At the r2SCAN level, intermetallic YbNi5 [#191] shows a states at the Fermi level per eV per atom of its element (Yb 5d) of 0.23, a states at the Fermi level per eV per atom of its element (Yb 4f) of 3.68 and a states at the Fermi level per eV per atom of its element (Ni 3d) of 0.92.
According to r2SCAN, intermetallic Pt4AuIn [#11] has a states at the Fermi level per eV per atom of its element (Pt 5d) of 0.73, a states at the Fermi level per eV per atom of its element (Au 5d) of 0.13, a states at the Fermi level per eV per atom of its element (In 5s) of 0.11 and a states at the Fermi level per eV per atom of its element (In 5p) of 0.16.
At the r2SCAN level, barium strontium rhodium oxide (Ba3SrRh2O9) [#164] shows a states at the Fermi level per eV per atom of its element (Ba 5d) of 0.041, a states at the Fermi level per eV per atom of its element (Sr 4d) of 0.030, a states at the Fermi level per eV per atom of its element (Rh 4d) of 0.78 and a states at the Fermi level per eV per atom of its element (O 2p) of 0.17.
According to r2SCAN, intermetallic NiPtZn [#12] has a states at the Fermi level per eV per atom of its element (Ni 3d) of 0.88, a states at the Fermi level per eV per atom of its element (Pt 5d) of 0.33 and a states at the Fermi level per eV per atom of its element (Zn 3d) of 0.013.
At the r2SCAN+rVV10 level, Ba6As2PS [#14] shows a states at the Fermi level per eV per atom of its element (Ba 5d) of 0.38, a states at the Fermi level per eV per atom of its element (As 4s) of 0.012, a states at the Fermi level per eV per atom of its element (As 4p) of 0.087, a states at the Fermi level per eV per atom of its element (P 3p) of 0.086 and a states at the Fermi level per eV per atom of its element (S 3p) of 0.045.
According to r2SCAN, MgFeRh2C [P4/mmm] has a states at the Fermi level per eV per atom of its element (Fe 3d) of 1.74, a states at the Fermi level per eV per atom of its element (Rh 4d) of 0.98 and a states at the Fermi level per eV per atom of its element (C 2p) of 0.19.
According to r2SCAN, Li3PaPu2S6 [C2/m] has a states at the Fermi level per eV per atom of its element (Pa 6d) of 0.24, a states at the Fermi level per eV per atom of its element (Pa 5f) of 0.75, a states at the Fermi level per eV per atom of its element (Pu 6d) of 0.17, a states at the Fermi level per eV per atom of its element (Pu 5f) of 2.26 and a states at the Fermi level per eV per atom of its element (S 3p) of 0.025.
According to r2SCAN+rVV10, Sr2LaSb2 [P-3m1] has a states at the Fermi level per eV per atom of its element (La 5d) of 0.98, a states at the Fermi level per eV per atom of its element (La 4f) of 0.072, a states at the Fermi level per eV per atom of its element (Sr 4d) of 0.45, a states at the Fermi level per eV per atom of its element (Sb 5s) of 0.005 and a states at the Fermi level per eV per atom of its element (Sb 5p) of 0.045.
According to r2SCAN, intermetallic Ba2AgIn3 [#8] has a states at the Fermi level per eV per atom of its element (Ba 5d) of 0.67, a states at the Fermi level per eV per atom of its element (Ag 4d) of 0.052, a states at the Fermi level per eV per atom of its element (In 5s) of 0.039 and a states at the Fermi level per eV per atom of its element (In 5p) of 0.64.
According to r2SCAN, TiNb2Mo [P4/mmm] has a states at the Fermi level per eV per atom of its element (Ti 3d) of 1.45, a states at the Fermi level per eV per atom of its element (Nb 4d) of 0.99 and a states at the Fermi level per eV per atom of its element (Mo 4d) of 0.73.
According to r2SCAN, ZrTi2NiIr2Al3 [#38] has a states at the Fermi level per eV per atom of its element (Zr 4d) of 0.22, a states at the Fermi level per eV per atom of its element (Ti 3d) of 0.24, a states at the Fermi level per eV per atom of its element (Ni 3d) of 0.23, a states at the Fermi level per eV per atom of its element (Ir 5d) of 0.086 and a states at the Fermi level per eV per atom of its element (Al 3p) of 0.14.
At the r2SCAN level, VNiAl [Cmcm] shows a states at the Fermi level per eV per atom of its element (V 3d) of 1.24, a states at the Fermi level per eV per atom of its element (Ni 3d) of 0.78 and a states at the Fermi level per eV per atom of its element (Al 3p) of 0.30.